{"formula": "YAuSi", "sg": "P63/mmc", "xc": "r2SCAN", "nearest neighbours (Au–Si) [Å]": 2.45, "nearest neighbours (Y–Au) [Å]": 3.16}
{"formula": "Tl2CdUS4", "sg": "P2/m", "xc": "HSE06", "calculated band gap [eV]": 2.05}
{"formula": "ZnIn2SeS3", "sg": "P2/m", "xc": "r²SCAN+rVV10", "electron effective mass [m_e]": 0.19}
{"formula": "La3Pd4Ge2", "sg": "C2/m", "xc": "r2SCAN", "nearest neighbours (Pd–Ge) [Å]": 2.46, "nearest neighbours (La–Pd) [Å]": 3.17}
{"formula": "Ba2Mg2As3", "sg": "C2/m", "xc": "r²SCAN+rVV10", "mean Bader charge (Ba) [e]": 1.32, "mean Bader charge (Mg) [e]": 1.57, "mean Bader charge (As) [e]": -1.92}
{"formula": "MgIn2Se4 (magnesium indium selenide)", "sg": "R-3m", "xc": "HSE06+SOC", "undoped Seebeck coefficient with scattering by density of states (900 K) [μV/K]": -635}
{"formula": "CuAgGa", "sg": "C2/m", "xc": "r2SCAN", "formation energy [eV/atom]": -0.02}
{"formula": "La2Mg6Sn3", "sg": "P-62m", "xc": "r2SCAN", "reflectance (450 nm) [%]": 61, "reflectance (550 nm) [%]": 54, "reflectance (633 nm) [%]": 64, "reflectance (650 nm) [%]": 64}
{"formula": "inverse trirutile Cr2WO6", "sg": "P42/mnm", "case": "at 600 K", "xc": "r²SCAN+U", "lattice thermal conductivity within one 100 nm grain (a) [W/(m K)]": 7.2, "lattice thermal conductivity within one 100 nm grain (b) [W/(m K)]": 7.2, "lattice thermal conductivity within one 100 nm grain (c) [W/(m K)]": 7.0}
{"formula": "Cu5Zn4Al", "sg": "P4/mmm", "xc": "r2SCAN", "mean Bader basin volume (Cu) [Å³]": 13.7, "mean Bader basin volume (Zn) [Å³]": 12.2, "mean Bader basin volume (Al) [Å³]": 7.7}
{"formula": "Ni2MnIrO8", "sg": "Cmmm", "case": "193Ir Mössbauer effect", "xc": "r2SCAN", "isomer shift against Ir metal (Ir) [mm/s]": 0.96}
{"formula": "Ba12Au5O2", "sg": "C2/m", "xc": "r2SCAN", "nearest neighbours (Ba–O) [Å]": 2.54, "nearest neighbours (Ba–Au) [Å]": 3.16}
{"formula": "ThSiSe", "sg": "I4/mmm", "xc": "r2SCAN", "plasma frequency [eV]": 2.91, "rms Fermi velocity [×10⁵ m/s]": 7.31, "resistivity times mean free path [×10⁻¹⁶ Ω m²]": 46.9, "lowest plasma frequency [eV]": 0.63, "highest plasma frequency [eV]": 3.53, "resistivity times mean free path along best axis [×10⁻¹⁶ Ω m²]": 32.1}
{"formula": "Ni2RhPt3", "sg": "P4/mmm", "xc": "r2SCAN", "field gradient Vzz (Ni) [×10²¹ V/m²]": 3.52, "field gradient's asymmetry (Ni)": 0.00, "quadrupole coupling size (Ni) [MHz]": 13.8, "highest NQR line (Ni) [MHz]": 6.88, "field gradient Vzz (Rh) [×10²¹ V/m²]": -2.10, "field gradient's asymmetry (Rh)": 0.00}
{"formula": "Zn(10-10)/ML α-In2Se3 (tetrahedral In down) junction", "xc": "r²SCAN+rVV10", "change of vacuum level on adding the sheet [eV]": 1.27}
{"formula": "AlB4P3As2", "sg": "R3m", "xc": "PBEsol", "elastic constant C44 [GPa]": 72.76, "Poisson's ratio (Hill average)": 0.210, "Vickers hardness (empirical estimate) [GPa]": 13.85, "longitudinal speed of sound in a polycrystal [km/s]": 8.186, "transverse speed of sound in a polycrystal [km/s]": 4.960, "elastic Debye temperature [K]": 678.1}
{"formula": "orthorhombic MoO3(100)/tetragonal HfO2(100) heterostructure", "xc": "r²SCAN+rVV10 with HSE06 band edges", "valence offset (film less substrate) [eV]": -1.78, "conduction offset (film less substrate) [eV]": -4.89}
{"formula": "La21Mn8C12Sb7", "sg": "Fm-3m", "xc": "r2SCAN", "unscreened plasma energy of free electrons [eV]": 1.11, "lowest plasmon [eV]": 12.67, "sunlight absorbed by an opaque piece [%]": 57, "daylight through a 10 nm film [%]": 36, "mean interband ε2 from 800 to 2500 nm": 20}
{"formula": "BaSb2B2O7", "sg": "R32", "case": "V_O, site multiplicity 3, Wyckoff letter b, coordinates 0, 0, 0.5", "xc": "r²SCAN with HSE06 band edges", "remark": "further charges may be stable", "unpaired electrons (charge +2)": 0.00, "unpaired electrons (charge +1)": 1}
{"formula": "Ca2Zr3O8", "sg": "C2/m", "case": "N_O, crystallographic site 4i, (x, y, z) = (0.1, 0, 0.41)", "xc": "r²SCAN with HSE06 band edges", "transition level below conduction band (+3/+2) [eV]": 4.86, "transition level above valence band (+2/+1) [eV]": 0.96, "transition level below conduction band (+2/+1) [eV]": 4.44, "transition level above valence band (+1/0) [eV]": 1.29, "transition level below conduction band (+1/0) [eV]": 4.10}
{"formula": "Tb2Rh3Sn5", "sg": "Cmc21", "xc": "r2SCAN", "formation energy [eV/atom]": -0.77}
{"formula": "BiTaO4 (bismuth tantalate)", "sg": "I41/amd", "xc": "HSE06", "onset of strong absorption (10 per μm) [eV]": 5.209, "reflectance at 589 nm [%]": 12.39, "refractive index at 589 nm": 2.087, "extinction coefficient at 589 nm": 0.000, "refractive index at 193 nm": 2.888, "extinction coefficient at 193 nm": 1.055}
{"formula": "Co2CdIn5 (1 1 0) surface", "sg": "Cccm", "xc": "r2SCAN", "surface energy [J/m2]": 0.78}
{"formula": "β-Zn2P2O7", "sg": "C2/m", "case": "Eu on Zn's site, in the growth that favours it most", "xc": "r²SCAN with HSE06 band edges", "formation energy with Fermi level at valence band top (charge +1) [eV]": -1.79, "formation energy with Fermi level at valence band top (charge 0) [eV]": 1.56, "formation energy with Fermi level at valence band top (charge -1) [eV]": 7.68}